We ran HSE06+D3 on monoclinic C8H4N2S2 (P21/c, monoclinic) (pressure: 6 GPa) and found that its longest H bond length in the first coordination shell is 1.078 Å and its volumetric change is -22.00 %.